| Crystal | Space group | Functional | Result |
|---|---|---|---|
| SrZrGeO5 | C2/c, no. 15 | r²SCAN | energy above the hull (EAH) 0.0 meV per atom; cohesion energy 6.18 eV/atom; mass per unit volume 4.87 g cm⁻³ |
| Tl2CeCu2Se4 | C2/m, no. 12 | r2SCAN+SOC | SOC-induced valence-band spin splitting 0.00 meV; valence-band spin-splitting coefficient α 0.00 eV Å; SOC-induced conduction-band spin splitting 0.00 meV; conduction band spin splitting parameter α_c 0.00 eV Å |